Computed values

At the r2SCAN+rVV10 level, SrLa3As4 in P2/c shows an E above hull of 74 meV per atom, a cohesive energy (E<sub>coh</sub>) of 4.99 eV atom⁻¹, a D(E<sub>F</sub>) of 0.76 per eV per atom, a band-structure Sommerfeld coefficient γ<sub>band</sub> of 14.24 mJ/(mol K²) and a ρ of 5.59 g/cm3.
According to DFT (r2SCAN), CrFe in Cmme has an E above hull of 192 meV per atom, a cohesive energy (E<sub>coh</sub>) of 3.88 eV atom⁻¹, a D(E<sub>F</sub>) of 0.67 per eV per atom, a band-structure Sommerfeld coefficient γ<sub>band</sub> of 3.16 mJ/(mol K²) and a ρ of 7.85 g/cm3.
At the DFT (r2SCAN) level, Nb2VW3Mo6 in Immm shows an E above hull of 39 meV per atom, a cohesive energy (E<sub>coh</sub>) of 6.34 eV atom⁻¹, a D(E<sub>F</sub>) of 0.44 per eV per atom, a band-structure Sommerfeld coefficient γ<sub>band</sub> of 12.4 mJ/(mol K²), a ρ of 11.92 g/cm3 and a formation energy per atom including spin-orbit coupling of -0.062 eV atom⁻¹.
According to DFT (r2SCAN), intermetallic Sr<sub>2</sub>Au<sub>4</sub>In<sub>2</sub>Al in I4/mmm, no. 139 has an E above hull of 124 meV per atom, a cohesive energy (E<sub>coh</sub>) of 3.42 eV atom⁻¹, a D(E<sub>F</sub>) of 0.36 per eV per atom, a band-structure Sommerfeld coefficient γ<sub>band</sub> of 7.65 mJ/(mol K²), a ρ of 9.34 g/cm3 and a formation energy per atom including spin-orbit coupling of -0.565 eV atom⁻¹.
According to DFT (r2SCAN), lanthanum magnesium gold germanide (LaMgAuGe<sub>2</sub>) in I-4m2, no. 119 has an E above hull of 20 meV per atom, a cohesive energy (E<sub>coh</sub>) of 4.05 eV atom⁻¹, a D(E<sub>F</sub>) of 0.52 per eV per atom, a band-structure Sommerfeld coefficient γ<sub>band</sub> of 6.15 mJ/(mol K²), a ρ of 7.93 g/cm3 and a formation energy per atom including spin-orbit coupling of -0.700 eV atom⁻¹.
According to DFT (r2SCAN), Zr3Co2Sn3 in Cmcm has an E above hull of 94 meV per atom, a cohesive energy (E<sub>coh</sub>) of 4.94 eV atom⁻¹, a D(E<sub>F</sub>) of 0.77 per eV per atom, a band-structure Sommerfeld coefficient γ<sub>band</sub> of 14.48 mJ/(mol K²), a ρ of 8.03 g/cm3 and a formation energy per atom including spin-orbit coupling of -0.403 eV atom⁻¹.
At the DFT (r2SCAN) level, scandium cobalt gallium carbide (Sc<sub>2</sub>CoGaC) in P4/mmm, no. 123 shows an E above hull of 55 meV per atom, a cohesive energy (E<sub>coh</sub>) of 5.17 eV atom⁻¹, a D(E<sub>F</sub>) of 0.49 per eV per atom, a band-structure Sommerfeld coefficient γ<sub>band</sub> of 5.80 mJ/(mol K²) and a ρ of 5.04 g/cm3.
At the DFT (r2SCAN) level, intermetallic Pd<sub>5</sub>CuSn<sub>2</sub> in Pbam, no. 55 shows an E above hull of 13 meV per atom, a cohesive energy (E<sub>coh</sub>) of 4.30 eV atom⁻¹, a D(E<sub>F</sub>) of 0.42 per eV per atom, a band-structure Sommerfeld coefficient γ<sub>band</sub> of 8.00 mJ/(mol K²), a ρ of 11.02 g/cm3 and a formation energy per atom including spin-orbit coupling of -0.430 eV atom⁻¹.
According to DFT (r2SCAN), lithium ytterbium gallium fluoride (LiYbGaF<sub>6</sub>) in P-31c, no. 163 has an E above hull of 55 meV per atom, a cohesive energy (E<sub>coh</sub>) of 4.66 eV atom⁻¹, a D(E<sub>F</sub>) of 0.34 per eV per atom, a band-structure Sommerfeld coefficient γ<sub>band</sub> of 7.11 mJ/(mol K²), a ρ of 5.39 g/cm3 and a formation energy per atom including spin-orbit coupling of -3.352 eV atom⁻¹.
At the r2SCAN+U level, Eu2BiFeO7 in Imma shows an E above hull of 1 meV per atom, a D(E<sub>F</sub>) of 0.34 per eV per atom, a band-structure Sommerfeld coefficient γ<sub>band</sub> of 8.8 mJ/(mol K²), a ρ of 7.77 g/cm3 and a formation energy per atom including spin-orbit coupling of -2.220 eV atom⁻¹.
According to DFT (r2SCAN), intermetallic ZrNiRhPd in Pmmm, no. 47 has an E above hull of 27 meV per atom, a cohesive energy (E<sub>coh</sub>) of 5.63 eV atom⁻¹, a D(E<sub>F</sub>) of 0.65 per eV per atom, a band-structure Sommerfeld coefficient γ<sub>band</sub> of 6.12 mJ/(mol K²) and a ρ of 10.12 g/cm3.
According to DFT (r2SCAN), intermetallic Ho<sub>4</sub>FeGa<sub>12</sub> in Im-3m, no. 229 has an E above hull of 2 meV per atom, a D(E<sub>F</sub>) of 0.25 per eV per atom, a band-structure Sommerfeld coefficient γ<sub>band</sub> of 10.2 mJ/(mol K²), a ρ of 8.39 g/cm3 and a net moment of the non-4f electrons of 1.85 μB per formula unit.
According to DFT (r2SCAN), nickel aluminum silicide (Ni<sub>4</sub>AlSi<sub>3</sub>) in R3, no. 146 has an E above hull of 39 meV per atom, a cohesive energy (E<sub>coh</sub>) of 5.02 eV atom⁻¹, a D(E<sub>F</sub>) of 0.24 per eV per atom, a band-structure Sommerfeld coefficient γ<sub>band</sub> of 4.56 mJ/(mol K²) and a ρ of 6.39 g/cm3.
According to DFT (r2SCAN), intermetallic Ca<sub>5</sub>Cu<sub>3</sub> in I4/mcm, no. 140 has an E above hull of 31 meV per atom, a cohesive energy (E<sub>coh</sub>) of 2.82 eV atom⁻¹, a D(E<sub>F</sub>) of 0.58 per eV per atom, a band-structure Sommerfeld coefficient γ<sub>band</sub> of 10.88 mJ/(mol K²) and a ρ of 3.01 g/cm3.
According to DFT (r2SCAN), La2Pd15Ag2 in R-3m has an E above hull of 15 meV per atom, a cohesive energy (E<sub>coh</sub>) of 4.33 eV atom⁻¹, a D(E<sub>F</sub>) of 0.99 per eV per atom, a band-structure Sommerfeld coefficient γ<sub>band</sub> of 44.3 mJ/(mol K²) and a ρ of 10.53 g/cm3.
At the DFT (r2SCAN) level, lanthanum iron silicide (LaFe<sub>2</sub>Si) in R3m, no. 160 shows an E above hull of 145 meV per atom, a cohesive energy (E<sub>coh</sub>) of 4.74 eV atom⁻¹, a D(E<sub>F</sub>) of 0.77 per eV per atom, a band-structure Sommerfeld coefficient γ<sub>band</sub> of 7.32 mJ/(mol K²) and a ρ of 6.05 g/cm3.
At the DFT (r2SCAN) level, calcium platinum zinc silicide (Ca<sub>2</sub>Pt<sub>4</sub>ZnSi<sub>3</sub>) in P-4m2, no. 115 shows an E above hull of 0.0 meV per atom, a cohesive energy (E<sub>coh</sub>) of 5.22 eV atom⁻¹, a D(E<sub>F</sub>) of 0.49 per eV per atom, a band-structure Sommerfeld coefficient γ<sub>band</sub> of 11.4 mJ/(mol K²), a ρ of 9.51 g/cm3 and a formation energy per atom including spin-orbit coupling of -0.961 eV atom⁻¹.
At the DFT (r2SCAN) level, hafnium tantalum aluminum carbide (Hf<sub>4</sub>Ta<sub>2</sub>Al<sub>3</sub>C<sub>3</sub>) in C2/c, no. 15 shows an E above hull of 13 meV per atom, a cohesive energy (E<sub>coh</sub>) of 6.99 eV atom⁻¹, a D(E<sub>F</sub>) of 0.28 per eV per atom, a band-structure Sommerfeld coefficient γ<sub>band</sub> of 7.8 mJ/(mol K²), a ρ of 10.56 g/cm3 and a formation energy per atom including spin-orbit coupling of -0.742 eV atom⁻¹.
At the DFT (r2SCAN) level, intermetallic Mo<sub>2</sub>Ni in I4/mmm, no. 139 shows an E above hull of 105 meV per atom, a cohesive energy (E<sub>coh</sub>) of 5.22 eV atom⁻¹, a D(E<sub>F</sub>) of 0.79 per eV per atom, a band-structure Sommerfeld coefficient γ<sub>band</sub> of 5.61 mJ/(mol K²) and a ρ of 10.01 g/cm3.
At the DFT (r2SCAN) level, intermetallic CoNi<sub>2</sub> in P2<sub>1</sub>/m, no. 11 shows an E above hull of 33 meV per atom, a cohesive energy (E<sub>coh</sub>) of 4.66 eV atom⁻¹, a D(E<sub>F</sub>) of 1.10 per eV per atom, a band-structure Sommerfeld coefficient γ<sub>band</sub> of 7.80 mJ/(mol K²) and a ρ of 9.23 g/cm3.
According to r2SCAN+rVV10, dysprosium cobalt antimonide (Dy<sub>5</sub>CoSb<sub>2</sub>) in Pnma, no. 62 has an E above hull of 0.0 meV per atom, a D(E<sub>F</sub>) of 0.42 per eV per atom, a band-structure Sommerfeld coefficient γ<sub>band</sub> of 8.00 mJ/(mol K²), a ρ of 9.02 g/cm3 and a net moment of the non-4f electrons of 0.00 μB per formula unit.
At the DFT (r2SCAN) level, intermetallic Sc<sub>2</sub>Zn<sub>15</sub>Al<sub>2</sub> in R-3m, no. 166 shows an E above hull of 8 meV per atom, a cohesive energy (E<sub>coh</sub>) of 2.17 eV atom⁻¹, a D(E<sub>F</sub>) of 0.19 per eV per atom, a band-structure Sommerfeld coefficient γ<sub>band</sub> of 8.7 mJ/(mol K²) and a ρ of 6.52 g/cm3.
At the DFT (r2SCAN) level, Sc<sub>6</sub>SiTe<sub>5</sub> in C2/m, no. 12 shows an E above hull of 4 meV per atom, a cohesive energy (E<sub>coh</sub>) of 4.62 eV atom⁻¹, a D(E<sub>F</sub>) of 0.62 per eV per atom, a band-structure Sommerfeld coefficient γ<sub>band</sub> of 17.6 mJ/(mol K²), a ρ of 5.21 g/cm3 and a formation energy per atom including spin-orbit coupling of -1.268 eV atom⁻¹.
At the DFT (r2SCAN) level, Ca2NiPtN in P4/mmm shows an E above hull of 45 meV per atom, a cohesive energy (E<sub>coh</sub>) of 4.66 eV atom⁻¹, a D(E<sub>F</sub>) of 0.07 per eV per atom, a band-structure Sommerfeld coefficient γ<sub>band</sub> of 0.80 mJ/(mol K²), a ρ of 6.67 g/cm3 and a formation energy per atom including spin-orbit coupling of -0.766 eV atom⁻¹.
At the DFT (r2SCAN) level, calcium iron germanide (Ca<sub>3</sub>Fe<sub>2</sub>Ge<sub>4</sub>) in C2/m, no. 12 shows an E above hull of 81 meV per atom, a cohesive energy (E<sub>coh</sub>) of 3.91 eV atom⁻¹, a D(E<sub>F</sub>) of 0.33 per eV per atom, a band-structure Sommerfeld coefficient γ<sub>band</sub> of 7.02 mJ/(mol K²) and a ρ of 4.67 g/cm3.
At the DFT (r2SCAN) level, Ag4SbSe5 in I4/m shows an E above hull of 27 meV per atom, a cohesive energy (E<sub>coh</sub>) of 2.80 eV atom⁻¹, a D(E<sub>F</sub>) of 0.49 per eV per atom, a band-structure Sommerfeld coefficient γ<sub>band</sub> of 11.4 mJ/(mol K²), a ρ of 7.24 g/cm3 and a formation energy per atom including spin-orbit coupling of -0.133 eV atom⁻¹.
According to DFT (r2SCAN), intermetallic Ca<sub>2</sub>CuAg in P4/mmm, no. 123 has an E above hull of 78 meV per atom, a cohesive energy (E<sub>coh</sub>) of 2.86 eV atom⁻¹, a D(E<sub>F</sub>) of 0.76 per eV per atom, a band-structure Sommerfeld coefficient γ<sub>band</sub> of 7.20 mJ/(mol K²) and a ρ of 4.44 g/cm3.
At the DFT (r2SCAN) level, intermetallic HfRuPtAl in I-4m2, no. 119 shows an E above hull of 66 meV per atom, a cohesive energy (E<sub>coh</sub>) of 6.45 eV atom⁻¹, a D(E<sub>F</sub>) of 0.20 per eV per atom, a band-structure Sommerfeld coefficient γ<sub>band</sub> of 1.92 mJ/(mol K²), a ρ of 13.29 g/cm3 and a formation energy per atom including spin-orbit coupling of -0.969 eV atom⁻¹.
At the DFT (r2SCAN) level, chromium palladium silicide (CrPd<sub>2</sub>Si<sub>3</sub>) in Pmc2<sub>1</sub>, no. 26 shows an E above hull of 90 meV per atom, a cohesive energy (E<sub>coh</sub>) of 4.67 eV atom⁻¹, a D(E<sub>F</sub>) of 0.19 per eV per atom, a band-structure Sommerfeld coefficient γ<sub>band</sub> of 2.70 mJ/(mol K²) and a ρ of 7.06 g/cm3.
At the DFT (r2SCAN) level, Ti4RhIr3 in I4/mmm shows an E above hull of 21 meV per atom, a cohesive energy (E<sub>coh</sub>) of 6.60 eV atom⁻¹, a D(E<sub>F</sub>) of 0.98 per eV per atom, a band-structure Sommerfeld coefficient γ<sub>band</sub> of 18.40 mJ/(mol K²), a ρ of 12.19 g/cm3 and a formation energy per atom including spin-orbit coupling of -0.900 eV atom⁻¹.
According to DFT (r2SCAN), intermetallic MgVFe<sub>4</sub> in F-43m, no. 216 has an E above hull of 116 meV per atom, a cohesive energy (E<sub>coh</sub>) of 4.14 eV atom⁻¹, a D(E<sub>F</sub>) of 0.32 per eV per atom, a band-structure Sommerfeld coefficient γ<sub>band</sub> of 4.50 mJ/(mol K²) and a ρ of 6.17 g/cm3.
According to DFT (r2SCAN), intermetallic TaNb<sub>4</sub>Sn in C2/m, no. 12 has an E above hull of 118 meV per atom, a cohesive energy (E<sub>coh</sub>) of 6.22 eV atom⁻¹, a D(E<sub>F</sub>) of 1.01 per eV per atom, a band-structure Sommerfeld coefficient γ<sub>band</sub> of 14.34 mJ/(mol K²), a ρ of 9.96 g/cm3 and a formation energy per atom including spin-orbit coupling of -0.061 eV atom⁻¹.